Simulation summary

formula & space group & theory & CIE 1976 lightness & a* & CIE b* & chroma in the CIE L*a*b* colour space \\
\hline
Co₂CsS₂ & I4/mmm, No. 139 & DFT-r2SCAN & 63 & -12 & 23 & 26 \\
Ag₂SbSe₂S & Cmc2₁, No. 36 & r2SCAN+rVV10 & 59 & -5 & -9 & 10 \\